Calculated properties

Ta2Nb3C4 in C2/m, (31-2) surface
functional: r2SCAN
remark: on (31−2), next to Nb and Ta
H2O dissociation barrier relative to the adsorbed molecule at the r2SCAN level: 0.52 eV
E_ads(dissociated H2O, adjacent fragments, r2SCAN): -1.65 eV
r2SCAN transition-state energy for H2O dissociation: -0.196 eV